Within r2SCAN, GaAl3As4 in P-43m is found to have a field gradient Vzz (Ga) of 0.00 ×10²¹ V/m², a field gradient Vzz (Al) of -0.035 ×10²¹ V/m², a field gradient's asymmetry (Al) of 0.00, a quadrupole coupling size (Al) of 0.124 MHz, a highest NQR line (Al) of 0.037 MHz and a field gradient Vzz (As) of 5.04 ×10²¹ V/m².
cubic Y4Sn3 in I-43d was studied in r2SCAN, where its field gradient Vzz (Y) equals -0.85 ×10²¹ V/m², its field gradient's asymmetry (Y) equals 0.00, its field gradient Vzz (Sn) equals 7.47 ×10²¹ V/m² and its field gradient's asymmetry (Sn) equals 0.00.
Within r2SCAN, tetragonal Hf8Ti2FeSb5 in I422 is found to have a field gradient Vzz (Hf) of -13.6 ×10²¹ V/m², a field gradient's asymmetry (Hf) of 0.51, a quadrupole coupling size (Hf) of 1109 MHz, a highest NQR line (Hf) of 231 MHz, a field gradient Vzz (Ti) of -3.53 ×10²¹ V/m² and a field gradient's asymmetry (Ti) of 0.05.
Ca2Y3Te6 in C2/m was studied in r²SCAN+rVV10, where its field gradient Vzz (Ca) equals 0.04 ×10²¹ V/m², its field gradient's asymmetry (Ca) equals 0.12, its quadrupole coupling size (Ca) equals 0.040 MHz and its highest NQR line (Ca) equals 0.009 MHz.
tetragonal Sr2Pt3GeSi4 in P-4m2 was studied in r2SCAN, where its field gradient Vzz (Sr) equals -2.47 ×10²¹ V/m², its field gradient's asymmetry (Sr) equals 0.77, its quadrupole coupling size (Sr) equals 18.2 MHz, its highest NQR line (Sr) equals 2.89 MHz, its field gradient Vzz (Ge) equals -15.2 ×10²¹ V/m² and its field gradient's asymmetry (Ge) equals 0.00.
Within r²SCAN+rVV10, monoclinic Rb3TlBi2Se6 in C2/m is found to have a field gradient Vzz (Tl) of 3.11 ×10²¹ V/m², a field gradient's asymmetry (Tl) of 0.30, a field gradient Vzz (Bi) of 1.14 ×10²¹ V/m², a field gradient's asymmetry (Bi) of 0.10, a quadrupole coupling size (Bi) of 11.7 MHz and a highest NQR line (Bi) of 1.94 MHz.
monoclinic C9H6BrClS in P21/c was studied in r²SCAN+rVV10, where its field gradient Vzz (S) equals 17.3 ×10²¹ V/m², its field gradient's asymmetry (S) equals 0.68, its quadrupole coupling size (S) equals 29.0 MHz, its highest NQR line (S) equals 15.6 MHz, its field gradient Vzz (Br) equals 70.4 ×10²¹ V/m² and its field gradient's asymmetry (Br) equals 0.01.
Within r2SCAN, SrYAgS3 in P21/m is found to have a field gradient Vzz (Ag) of 4.87 ×10²¹ V/m², a field gradient's asymmetry (Ag) of 0.10, a field gradient Vzz (Sr) of 1.61 ×10²¹ V/m², a field gradient's asymmetry (Sr) of 0.36, a quadrupole coupling size (Sr) of 11.9 MHz and a highest NQR line (Sr) of 1.96 MHz.
Within r²SCAN+U+rVV10, triclinic RbNa2MnI6 in P1 is found to have a field gradient Vzz (Rb) of 1.19 ×10²¹ V/m², a field gradient's asymmetry (Rb) of 0.53, a quadrupole coupling size (Rb) of 3.83 MHz, a highest NQR line (Rb) of 2.00 MHz, a field gradient Vzz (Mn) of -1.22 ×10²¹ V/m² and a field gradient's asymmetry (Mn) of 0.78.
hexagonal Ir7Sn4B3 in P63/m was studied in r2SCAN, where its field gradient Vzz (B) equals 0.79 ×10²¹ V/m², its quadrupole coupling size (B) equals 0.779 MHz and its highest NQR line (B) equals 0.390 MHz.
tetragonal C20H20CuF6N4P in I-4 was studied in r²SCAN+rVV10, where its field gradient Vzz (N) equals -7.16 ×10²¹ V/m², its field gradient's asymmetry (N) equals 0.26, its quadrupole coupling size (N) equals 3.54 MHz, its highest NQR line (N) equals 2.88 MHz, its field gradient Vzz (Cu) equals 0.85 ×10²¹ V/m² and its field gradient's asymmetry (Cu) equals 0.00.
tetragonal Ba2Sr2BiSbO in I4mm was studied in r²SCAN+rVV10, where its field gradient Vzz (Sr) equals -9.38 ×10²¹ V/m², its field gradient's asymmetry (Sr) equals 0.12, its quadrupole coupling size (Sr) equals 69.2 MHz, its highest NQR line (Sr) equals 11.5 MHz, its field gradient Vzz (Bi) equals -0.68 ×10²¹ V/m² and its field gradient's asymmetry (Bi) equals 0.00.
tetragonal BaIn4Sn2 in P42/mnm was studied in r2SCAN, where its field gradient Vzz (Ba) equals -2.79 ×10²¹ V/m², its field gradient's asymmetry (Ba) equals 0.22, its quadrupole coupling size (Ba) equals 15.9 MHz, its highest NQR line (Ba) equals 8.03 MHz, its field gradient Vzz (In) equals -2.94 ×10²¹ V/m² and its field gradient's asymmetry (In) equals 0.05.
hexagonal delafossite AgFeO2 was studied in r²SCAN+U, where its field gradient Vzz (Ag) equals -18.0 ×10²¹ V/m², its field gradient's asymmetry (Ag) equals 0.00, its field gradient Vzz (Fe) equals 3.44 ×10²¹ V/m², its field gradient's asymmetry (Fe) equals 0.02, its field gradient Vzz (O) equals 4.12 ×10²¹ V/m² and its field gradient's asymmetry (O) equals 0.02.
tetragonal InSnBi2 in P4/mmm was studied in r²SCAN+rVV10, where its field gradient Vzz (Bi) equals 9.96 ×10²¹ V/m², its field gradient's asymmetry (Bi) equals 0.04, its quadrupole coupling size (Bi) equals 102 MHz and its highest NQR line (Bi) equals 16.9 MHz.
Fr2CeAgI6 in Fm-3m was studied in r²SCAN+U, where its field gradient Vzz (Fr) equals 0.00 ×10²¹ V/m², its field gradient Vzz (Ag) equals 0.00 ×10²¹ V/m², its field gradient Vzz (Ce) equals 0.00 ×10²¹ V/m², its field gradient Vzz (I) equals 18.6 ×10²¹ V/m², its field gradient's asymmetry (I) equals 0.00 and its quadrupole coupling size (I) equals 309 MHz.
Within r2SCAN, orthorhombic LaMn2B6 in Immm is found to have a field gradient Vzz (La) of 18.7 ×10²¹ V/m², a field gradient's asymmetry (La) of 0.39, a quadrupole coupling size (La) of 92.9 MHz, a highest NQR line (La) of 19.6 MHz, a field gradient Vzz (Mn) of -2.25 ×10²¹ V/m² and a field gradient's asymmetry (Mn) of 0.71.
BaSrCdBiSb in Cmc21 was studied in r²SCAN+rVV10, where its field gradient Vzz (Ba) equals 3.95 ×10²¹ V/m², its field gradient's asymmetry (Ba) equals 0.63, its quadrupole coupling size (Ba) equals 22.5 MHz, its highest NQR line (Ba) equals 12.0 MHz, its field gradient Vzz (Sr) equals 2.91 ×10²¹ V/m² and its field gradient's asymmetry (Sr) equals 0.22.
tetragonal NiPtAg2 in P4mm was studied in r2SCAN, where its field gradient Vzz (Ni) equals 2.80 ×10²¹ V/m², its field gradient's asymmetry (Ni) equals 0.00, its quadrupole coupling size (Ni) equals 11.0 MHz and its highest NQR line (Ni) equals 5.48 MHz.
Within r²SCAN+rVV10, tetragonal PaBr4F in I4/m is found to have a field gradient Vzz (Pa) of 1.31 ×10²¹ V/m², a field gradient's asymmetry (Pa) of 0.00, a field gradient Vzz (Br) of 8.43 ×10²¹ V/m², a field gradient's asymmetry (Br) of 0.62, a quadrupole coupling size (Br) of 62.9 MHz and a highest NQR line (Br) of 33.4 MHz.
Within r2SCAN, orthorhombic BaIrO3 in Cmcm is found to have a field gradient Vzz (Ba) of 16.5 ×10²¹ V/m², a field gradient's asymmetry (Ba) of 0.54, a quadrupole coupling size (Ba) of 94.3 MHz and a highest NQR line (Ba) of 49.4 MHz.
EuBi2O4I in P4/mmm was studied in r2SCAN, where its field gradient Vzz (Bi) equals -19.3 ×10²¹ V/m², its field gradient's asymmetry (Bi) equals 0.00, its quadrupole coupling size (Bi) equals 197 MHz, its highest NQR line (Bi) equals 32.9 MHz, its field gradient Vzz (O) equals 6.69 ×10²¹ V/m² and its field gradient's asymmetry (O) equals 0.76.
Within r2SCAN, monoclinic Ta4Nb2Sn3C3 in C2/c is found to have a field gradient Vzz (Nb) of 1.78 ×10²¹ V/m², a field gradient's asymmetry (Nb) of 0.56, a quadrupole coupling size (Nb) of 13.8 MHz and a highest NQR line (Nb) of 2.24 MHz.
hexagonal HfTiSbP in P63mc was studied in r2SCAN, where its field gradient Vzz (Hf) equals -3.50 ×10²¹ V/m², its field gradient's asymmetry (Hf) equals 0.00, its quadrupole coupling size (Hf) equals 285 MHz, its highest NQR line (Hf) equals 61.1 MHz, its field gradient Vzz (Ti) equals -1.15 ×10²¹ V/m² and its field gradient's asymmetry (Ti) equals 0.00.